{"formula": "Ge3SiO8", "sg": "Pmmm, #47", "xc": "PET-OMAD-S (machine-learned potential)", "lowest zone-centre optic mode frequency (negative when imaginary) [cm⁻¹]": 122.5, "mean linear expansion coefficient α at 300 K [ppm/°C]": 5.366, "mean Gruneisen parameter ⟨γ⟩ (300 K)": 1.215, "C_p at 300 K [J/(mol K)]": 201.6, "standard entropy at 298.15 K [J/(mol K)]": 156.8}
{"formula": "CuMnY2Si4", "sg": "Amm2, #38", "case": "fixed La2MnCuSi4 cell", "xc": "PBEsol+DMFT", "Sommerfeld coefficient [mJ/(mol K²)]": 46.896}
{"formula": "Ba2Nb15O32", "sg": "R-3", "xc": "r2SCAN", "vibrational entropy S_vib at T = 50 K [J/(mol K)]": 74, "vibrational entropy S_vib at T = 100 K [J/(mol K)]": 245, "vibrational entropy S_vib at T = 200 K [J/(mol K)]": 632, "vibrational entropy S_vib at T = 298 K [J/(mol K)]": 975, "vibrational entropy S_vib at T = 600 K [J/(mol K)]": 1715, "vibrational entropy S_vib at T = 1000 K [J/(mol K)]": 2313}
{"formula": "DyCuCd", "sg": "P-62m", "xc": "r2SCAN", "C_V,m at 50 K [J/(mol K)]": 37.5, "C_V,m at 100 K [J/(mol K)]": 60.9, "C_V,m at 200 K [J/(mol K)]": 70.8, "C_V,m at 298 K [J/(mol K)]": 72.9, "C_V,m at 600 K [J/(mol K)]": 74.4, "C_V,m at 1000 K [J/(mol K)]": 74.7}
{"formula": "CoSr2LiN2", "sg": "P42/mnm, #136", "xc": "r2SCAN", "C_V,m at 50 K [J/(mol K)]": 28.2, "C_V,m at 100 K [J/(mol K)]": 67.8, "C_V,m at 200 K [J/(mol K)]": 108.6, "C_V,m at 298 K [J/(mol K)]": 126.0, "C_V,m at 600 K [J/(mol K)]": 142.8, "C_V,m at 1000 K [J/(mol K)]": 147.0}
{"formula": "ScPdAg", "sg": "Cmcm", "xc": "r2SCAN", "formation energy relative to the convex hull [meV/atom]": 66, "cohesive energy (E_coh) [eV per atom]": 4.21, "density of states at the Fermi level [per eV per atom]": 0.46, "unrenormalized Sommerfeld coefficient γ_0 [mJ/(mol K²)]": 3.24, "ρ [g/cm3]": 8.13}
{"formula": "In3CuRh2Mg3", "sg": "P-62m, #189", "xc": "PBEsol+DMFT", "Sommerfeld coefficient [mJ/(mol K²)]": 10.098}
{"formula": "PdIr3Ge4", "sg": "Pm, #6", "xc": "r2SCAN", "formation energy relative to the convex hull [meV/atom]": 0.0, "cohesive energy (E_coh) [eV per atom]": 5.51, "density of states at the Fermi level [per eV per atom]": 0.28, "unrenormalized Sommerfeld coefficient γ_0 [mJ/(mol K²)]": 5.36, "ρ [g/cm3]": 12.86, "spin-orbit-corrected formation energy per atom [eV per atom]": -0.371}
{"formula": "CoTiAs", "sg": "Pnma, #62", "xc": "r2SCAN", "formation energy relative to the convex hull [meV/atom]": 95, "cohesive energy (E_coh) [eV per atom]": 4.86, "density of states at the Fermi level [per eV per atom]": 0.19, "unrenormalized Sommerfeld coefficient γ_0 [mJ/(mol K²)]": 1.32, "ρ [g/cm3]": 7.57}
{"formula": "PdCu3Au2", "sg": "Cmmm", "xc": "r2SCAN", "formation energy relative to the convex hull [meV/atom]": 12, "cohesive energy (E_coh) [eV per atom]": 3.87, "density of states at the Fermi level [per eV per atom]": 0.25, "unrenormalized Sommerfeld coefficient γ_0 [mJ/(mol K²)]": 3.48, "ρ [g/cm3]": 13.61, "spin-orbit-corrected formation energy per atom [eV per atom]": -0.113}
{"formula": "Au2Pd5Mg", "sg": "I4/mmm, #139", "xc": "r2SCAN", "formation energy relative to the convex hull [meV/atom]": 0.0, "cohesive energy (E_coh) [eV per atom]": 3.95, "density of states at the Fermi level [per eV per atom]": 0.55, "unrenormalized Sommerfeld coefficient γ_0 [mJ/(mol K²)]": 10.40, "ρ [g/cm3]": 12.62, "spin-orbit-corrected formation energy per atom [eV per atom]": -0.326}
{"formula": "Fe2CaAsN", "sg": "Cmcm, #63", "xc": "r2SCAN", "formation energy relative to the convex hull [meV/atom]": 0.0, "cohesive energy (E_coh) [eV per atom]": 4.49, "density of states at the Fermi level [per eV per atom]": 0.06, "unrenormalized Sommerfeld coefficient γ_0 [mJ/(mol K²)]": 0.75, "ρ [g/cm3]": 5.56}